DFT-r2SCAN run on NaAgRhCl6 in P-31c finished: mean Bader basin volume V_Bader of Na = 8.6 Å^3, mean Bader basin volume V_Bader of Ag = 18.8 Å^3, mean Bader basin volume V_Bader of Rh = 13.0 Å^3, mean Bader basin volume V_Bader of Cl = 27.2 Å^3
r2SCAN+rVV10 run on Sn2MoS2Se4 in P3m1, trigonal finished: density of states within about 0.2 eV of the Fermi energy = 0.269 states/eV per atom